Calculated properties

We ran HSE on Li2SmErSe4 (P2/m) (remark: 4f levels left out) and found that its calculated Eg (direct) is 2.28 eV.